Computed values

r2SCAN+rVV10 shifted to the HSE06 gap predicts that LiYCdBr6 (P-31c) has a threshold energy for direct absorption of 1 per micrometer of 4.66 eV, a calculated blueshift of the absorption onset from the bandgap of 0.17 eV, a threshold energy for direct absorption of 10 per micrometer of 4.87 eV, a linear absorption coefficient (direct transitions, 589 nm) of 0.00 per μm and a photovoltaic efficiency limit of a 0.5 μm film from direct optical transitions of 0.0 %.

r2SCAN+rVV10 predicts that CsTcHCl6 (Cm) has a V_zz(Cs) of 2.35 ×10²¹ V/m², a quadrupole asymmetry parameter for cesium of 0.26, a magnitude of e²qQ/h at the Cs site of 0.195 MHz, a max. NQR freq. (Cs) of 0.042 MHz, a V_zz(Tc) of 9.88 ×10²¹ V/m² and a quadrupole asymmetry parameter for technetium of 0.03.

r2SCAN meta-GGA gives VRh2Pt (P4/mmm) a DOS at E_F of 0.82 per eV per atom.

r2SCAN+rVV10 predicts that Tm(OH)2Cl (Pnma) (at 300 K) has a κ-weighted median phonon group velocity for transport along the least conductive direction of 1.8 km s⁻¹.

r2SCAN meta-GGA gives CuPt4La2P3 (P-4m2) a calculated band gap with SOC of 0.00 eV.

r2SCAN meta-GGA gives the (10-11) facet of Si5O25P6 (R-3) a specific surface energy of 1.33 J/m².

r2SCAN+rVV10 with HSE06 band edges predicts that the hexagonal InGaO3(11-20)/tetragonal Pb2ZrTiO6(110) [perovskite (100)] heterointerface has a ΔE_v (InGaO3 relative to Pb2ZrTiO6) of -1.29 eV.

r2SCAN+U predicts that SnNiO3 (R-3) (absolute temperature 600 K) has a phononic part of the thermal conductivity of 6.3 W/(m·K), a lattice thermal conductivity without isotope scattering of 6.3 W/(m·K), a phonon thermal conductivity for a grain size of 100 nm of 4.1 W/(m·K), a phonon thermal diffusivity D_ph of 1.8 mm²/s, a volumetric heat capacity at constant volume of 3.45 MJ/(m³ K) and an anharmonic phonon linewidth as a percentage of phonon frequency (weighted by heat capacity) of 3.2.